Computed values

| Formula | Symmetry | Method | Contrast of the mask's dense lines [%] | Mask's difference in best focus between two pitches [nm] |
|---|---|---|---|---|
| ReOsB4 | P-6m2 | Meep, on r²SCAN | 96.3 | 5.4 |
| MoReSi2 | P4mm, no. 99 | Meep, on r²SCAN | 96.9 | 5.4 |
| La8BiP6S | Fm-3m, no. 225 | Meep, on r²SCAN | 96.2 | 5.7 |